Calculated properties

| crystal | symmetry | method | remark | M_tot per f.u. [μB] |
|---|---|---|---|---|
| rhombohedral lithium yttrium telluride LiYTe2 | R-3m, No. 166 | r2SCAN+rVV10 | - | 0.00 |
| orthorhombic Gd2Ni8SiGe | Immm, No. 71 | PBEsol | another spin order may be lower | 14.15 |
| orthorhombic intermetallic MnPt2Ni5 | Cmmm, No. 65 | PBEsol | another spin order may be lower | 7.03 |
| tetragonal intermetallic TiMnRhGa | I-4m2, No. 119 | r2SCAN | - | 0.00 |
| triclinic P2Br3Cl4 | P-1, No. 2 | r2SCAN+D4 | - | 0.00 |
| orthorhombic barium manganese oxide Ba4Mn3O9 | Imm2, No. 44 | r2SCAN | - | 0.00 |
| orthorhombic intermetallic SrLaIn4 | Imm2, No. 44 | r2SCAN | - | 0.00 |
| fluorite-type PbF2 | - | r2SCAN | - | 0.00 |
| Na5TaO5 | C2/c | r2SCAN | - | 0.00 |
| LiZn2ScO4 | R-3m | HSE06 | - | 0.00 |
| LuAl2 | P6/mmm | r2SCAN+rVV10 | - | 0.00 |
| orthorhombic manganese cobalt chromium oxide Mn7CoCr4O16 | C222, No. 21 | r2SCAN | another spin order may be lower | 1.99 |
| tetragonal intermetallic V4Ni5 | I4/mmm, No. 139 | r2SCAN | - | 0.00 |
| orthorhombic vanadium selenide VSe2 | Cmce, No. 64 | LDA | other calculations of this phase find no net moment | 0.84 |
| trigonal rubidium cobalt iron oxide RbCoFe3O7 | P3, No. 143 | r2SCAN+U | - | 0.00 |
| Co5Al4 | I4/mmm | r2SCAN | doubtful: the cells may be in different spin or electronic states, so their differences needn't come from the stated change | 6.46 |